Task: estimate the r2SCAN+U+rVV10 result for orthorhombic FeZn$_{2}$OCl$_{5}$ in No. 38.
Answer: total spin moment 0.00 μB per formula unit

Task: estimate the N12 result for InNiF6 in R-3.
Answer: total magnetization 1.00 μB per formula unit

Q: What does r²SCAN give for monoclinic PtOsP$_{4}$ in No. 4?
A: The total spin moment per formula unit is 0.00 μB.

Q: What does r2SCAN+D4 give for tetragonal Ta$_{2}$Te in No. 129?
A: The net moment per formula unit is 0.00 μB.

Task: estimate the r²SCAN result for rhombohedral Sc$_{2}$MgBiO$_{6}$ in No. 146.
Answer: magnetic moment 0.00 μB per formula unit

Task: estimate the r²SCAN result for orthorhombic Cu$_{5}$Sc$_{6}$Ge in No. 71.
Answer: total spin moment 0.00 μB per formula unit

Task: estimate the r2SCAN+rVV10 result for Co2TaWTe2 in R3m (remark: the magnetic order is undecided).
Answer: magnetic moment 1.00 μB per formula unit

Q: What does r2SCAN+U give for monoclinic ZnMn$_{2}$P$_{2}$O$_{8}$ in No. 15?
A: The total magnetic moment is 0.00 μB per formula unit.

Task: estimate the r2SCAN+rVV10 result for monoclinic NpRbCs$_{2}$Cl$_{6}$ in No. 14.
Answer: total spin moment 4.0 μB per formula unit

Q: What does HSE06 give for zircon-type ZrSiO$_{4}$?
A: The total magnetization per formula unit is 0.00 Bohr magnetons.

Task: estimate the HISS result for tetragonal NiMn$_{3}$Y$_{2}$Si$_{4}$ in No. 115 (remark: another spin order may be lower).
Answer: net magnetic moment 12.02 μB per formula unit

Q: What does PBEsol give for Mn4AlFeCo2C8 in C2?
A: The total magnetic moment is 0.12 μB/formula unit.

Q: What does PBE+U give for CaNiMn3O8 in R-3m (remark: another spin order may be lower)?
A: The total magnetic moment per formula unit is 11.00 μB.

Task: estimate the r²SCAN result for monoclinic FeO$_{2}$I in No. 12.
Answer: magnetic moment per formula unit 0.00 μB

Q: What does r2SCAN-L give for Co3AgAl4 in Im-3m (remark: another spin order may be lower)?
A: The magnetic moment per formula unit is 1.52 μB.

Task: estimate the PBE+U result for tetragonal Pt$_{3}$GdSi in No. 129.
Answer: magnetic moment 0.00 μB per formula unit

Q: What does r²SCAN give for orthorhombic PdNi$_{4}$ in No. 71?
A: The net magnetic moment is 3.39 μB per formula unit.

Task: estimate the r²SCAN result for tetragonal Sc$_{5}$GeS$_{4}$ in No. 87.
Answer: magnetic moment 0.00 μB/formula unit

Task: estimate the r²SCAN result for Th2Zn17-type Al$_{2}$Fe$_{15}$Sm$_{2}$ (remark: 4f moments left out).
Answer: magnetic moment 36.89 μB/formula unit

Task: estimate the BEEF-vdW result for rhombohedral Ta$_{2}$CuLiS$_{4}$ in No. 166.
Answer: magnetic moment 0.00 μB per formula unit

Q: What does r2SCAN+rVV10 give for KPdVO4 in P4/n?
A: The total spin moment per formula unit is 0.00 μB.

Task: estimate the r²SCAN result for orthorhombic Co$_{6}$Fe$_{5}$Ge in No. 71.
Answer: net magnetic moment 25.49 μB per formula unit

Task: estimate the r2SCAN+rVV10 result for Cs2RbBr3 in P4/mmm.
Answer: total magnetic moment per formula unit 0.00 μB

Q: What does r²SCAN give for tetragonal uranium manganese phosphide (UMn₄P₂) in P4₂/mnm, tetragonal?
A: The total spin moment is 0.00 μB/formula unit.